Calculated properties

## BaCaLaBiO6 (P42/nnm)
r2SCANh results
cell volume (Z = 4): 610.4 Å³
volume per atom: 15.26 Å³

## Ti3Ge (Pm-3n)
DFT (LDA) results
cell volume (8 atoms): 121.0 Å³